First-principles data

Re2OsAl2 (space group I4/mmm, no. 139) was studied in Meep, on r²SCAN, where its image contrast of the mask's dense lines equals 94.5 % and its mask-induced best-focus difference between two pitches equals 7.0 nm.